- Sc6Mn3AlGa2C3 [C2/m, #12]: DFT (r2SCAN) cell volume V (30 atoms) 455.0 Å³
- Na4Zn2TiSnS2Se6 [Cm, #8]: DFT (r2SCAN) unit cell volume (32 atoms) 790.8 Å³
- Zr3Rh2NiGa3 [P-62m, #189]: DFT (r2SCAN) unit cell volume 148.1 Å³, number of atoms in the cell 9
- ErAG [Ia-3d, #230]: r²SCAN+D4 volume of the unit cell 1688 Å³, number of formula units Z 8
- Sr2RuPbO6 [P4/mmm, #123]: DFT (LDA) (remark: doubtful: the run may have ended in a false, metastable or unconverged electronic or spin state) volume of the unit cell (10 atoms) 133.7 Å³, volume per atom 13.37 Å³
- AgInS2 [P-4m2]: r²SCAN+SOC conventional cell volume (Z = 1) 98.13 Å³, volume per atom 24.53 Å³
- BaCuSn [P-6m2, #187]: DFT (LDA) unit cell volume 83.99 Å³, number of formula units Z 1
- CsCl-type LiAg [Pm-3m, #221]: DFT-PBEsol unit cell volume 29.91 Å³, number of atoms in the cell 2, volume per atom 14.96 Å³
- La3Y2LuSb3Bi3 [Cm, #8]: DFT (r2SCAN) unit cell volume 792.9 Å³, number of formula units Z 2, volume per atom 33.04 Å³
- ZrCuSn2 [P4/nmm, #129]: DFT-PBEsol conventional cell volume (8 atoms) 156.3 Å³
- InBGaAl2As5 [R3m]: DFT-PBEsol unit cell volume (hexagonal axes, 30 atoms) 658.8 Å³
- Zr4Ti2NbBi [Amm2, #38]: hybrid DFT (HSE06) volume of the conventional unit cell 338.0 Å³, number of atoms in the cell 16, volume per atom 21.13 Å³